Calculated properties

| compound | symmetry | functional | result |
|---|---|---|---|
| C30H28CuN8O6S2 | P-1 | r2SCAN+rVV10 | mean Bader basin volume V_Bader of Cu 9.4 Å3; mean Bader basin volume V_Bader of C 10.0 Å3; mean Bader basin volume V_Bader of O 17.1 Å3; mean Bader basin volume V_Bader of N 12.3 Å3; mean Bader basin volume V_Bader of H 6.1 Å3; mean Bader basin volume V_Bader of S 33.7 Å3 |
| tetragonal RhCoCr2 | I4/mmm | r2SCAN | mean Bader basin volume V_Bader of Cr 10.9 Å3; mean Bader basin volume V_Bader of Co 12.5 Å3; mean Bader basin volume V_Bader of Rh 17.3 Å3 |